Computed values

We ran r²SCAN with HSE06 band edges on Cr replacing Sc in ScAl$_7$N$_8$ (space group Cm, No. 8) and found that its PL band width W(300 K) for hole capture by the 0 state is 0.60 eV.
When a vacancy on the O sublattice in M-YTaO$_4$ (Wyckoff site 8f, x = 0.24, y = 0.47, z = 0.21) is calculated with r²SCAN with HSE06 band edges, the PL band width W(300 K) for hole capture by the +1 state is 0.70 eV.
When a vacancy on the O sublattice in orthorhombic perovskite SrZrO$_3$ (space group Pnma, No. 62) (on the 4c site with fractional coordinates (0.48, 0.25, 0.57)) is calculated with DD-RSH-CAM (remark: further charges may be stable), the PL band width W(300 K) for hole capture by the +1 state is 0.65 eV.
We ran r²SCAN with HSE06 band edges on N replacing O in Bi$_3$SbO$_7$ (space group P$\bar{1}$, No. 2) (lattice site 2i, frac. coords [0.09, 0.93, 0.27]) and found that its free-to-bound emission linewidth at room temperature (electron capture in charge state 0) is 0.51 eV.
We ran r²SCAN with HSE06 band edges on O replacing P in InAl$_2$P$_3$ (space group Cc, No. 9) (4a site at (0.14, 0.09, 0.39)) (remark: further charges may be stable) and found that its PL band width W(300 K) for hole capture by the -1 state is 0.37 eV.
We ran r²SCAN with HSE06 band edges on the Ga self-interstitial in Ga$_7$BN$_8$ (space group Cm, No. 8) (remark: further charges may be stable) and found that its PL band width W(300 K) for hole capture by the +2 state is 0.75 eV.
We ran DD-RSH-CAM on Gd replacing Hf in HfO$_2$ (space group Pca2$_1$, No. 29) and found that its free-to-bound emission linewidth at room temperature (electron capture in charge state 0) is 0.69 eV.
When O replacing Cl in Ca$_3$AsCl$_3$ (space group Pm$\bar{3}$m, No. 221) is calculated with r²SCAN+rVV10 with HSE06 band edges (remark: further charges may be stable), the free-to-bound emission linewidth at room temperature (electron capture in charge state 0) is 0.44 eV.
We ran r²SCAN with HSE06 band edges on Al on Ti's site in TiGe2O6 (space group C2/c) and found that its free-to-bound emission linewidth at room temperature (electron capture in charge state 0) is 0.72 eV.
When the Sm self-interstitial in RbSmO$_2$ (space group R$\bar{3}$m, No. 166) is calculated with r²SCAN with HSE06 band edges (remark: further charges may be stable), the PL band width W(300 K) for hole capture by the +2 state is 0.59 eV.
When Cr replacing Mg in Mg$_6$SeS$_5$ (space group C2/m, No. 12) (lattice site 4i, frac. coords [0.26, 0, 0.75]) is calculated with r²SCAN with HSE06 band edges, the PL band width W(300 K) for hole capture by the 0 state is 0.51 eV.
We ran r²SCAN with HSE06 band edges on O vacancy in BaWTeO5F2 (space group P21/c) (site 4e at 0.29 0.51 0.41) (remark: further charges may be stable) and found that its free-to-bound emission linewidth at room temperature (electron capture in charge state +1) is 0.70 eV.
We ran r²SCAN with HSE06 band edges on a vacancy on the Te sublattice in zinc-blende BeTe (remark: further charges may be stable) and found that its PL band width W(300 K) for hole capture by the 0 state is 0.47 eV.
We ran r²SCAN with HSE06 band edges on a vacancy on the La sublattice in RbLaW$_2$O$_8$ (space group C2/m, No. 12) (remark: further charges may be stable) and found that its free-to-bound emission linewidth at room temperature (electron capture in charge state -2) is 0.73 eV.
We ran r²SCAN with HSE06 band edges on Mg replacing Al in defect chalcopyrite ZnAl$_2$Se$_4$ (site 2b, x/a = 0, y/b = 0, z/c = 0.5) (remark: further charges may be stable) and found that its free-to-bound emission linewidth at room temperature (electron capture in charge state 0) is 0.42 eV.
We ran r²SCAN with HSE06 band edges on Fe on Te's site in Bi2Te2O5(TeO3)2 (space group P21/c) (site 4e at 0.04 0.16 0.25) (remark: further charges may be stable) and found that its PL band width W(300 K) for hole capture by the -2 state is 0.60 eV.
We ran r²SCAN with HSE06 band edges on Cl replacing S in BaPd$_2$S$_4$ (space group P2$_1$/m, No. 11) (on the 2e position, fractional coordinates 0.8, 0.25, 0.51) and found that its free-to-bound emission linewidth at room temperature (electron capture in charge state +1) is 0.37 eV.
When a vacancy on the Si sublattice in benitoite-type BaSi$_4$O$_9$ (Wyck. 6k, x/a = 0.45, y/b = 0.03, z/c = 0.25) is calculated with r²SCAN with HSE06 band edges, the free-to-bound emission linewidth at room temperature (electron capture in charge state -1) is 1.02 eV.
We ran r²SCAN with HSE06 band edges on Nb replacing W in Sr$_3$WO$_6$ (space group R$\bar{3}$, No. 148) (site 3b, x/a = 0, y/b = 0, z/c = 0.5) and found that its free-to-bound emission linewidth at room temperature (electron capture in charge state 0) is 0.69 eV.
We ran r²SCAN with HSE06 band edges on N replacing O in M-type LuTaO$_4$ (space group C2/c, No. 15) (Wyckoff site 8f, x = 0.25, y = 0.47, z = 0.22) and found that its free-to-bound emission linewidth at room temperature (electron capture in charge state 0) is 0.68 eV.
When Mg replacing Sc in xenotime-type ScAsO$_4$ is calculated with r²SCAN with HSE06 band edges, the free-to-bound emission linewidth at room temperature (electron capture in charge state 0) is 0.75 eV.
We ran r²SCAN+rVV10 with HSE06 band edges on As replacing Se in CsSnSe$_3$ (space group P$\bar{1}$, No. 2) (lattice site 2i, frac. coords [0.19, 0.62, 0.61]) and found that its PL band width W(300 K) for hole capture by the -1 state is 0.33 eV.
When P on the Ge site in chalcopyrite CdGeP$_2$ is calculated with r²SCAN with HSE06 band edges, the PL band width W(300 K) for hole capture by the 0 state is 0.36 eV.
When a vacancy on the As sublattice in CsAs$_2$Se$_3$ (space group Pnma, No. 62) (on the 4c site with fractional coordinates (0.49, 0.25, 0.78)) is calculated with r²SCAN+rVV10 with HSE06 band edges, the PL band width W(300 K) for hole capture by the -3 state is 0.39 eV.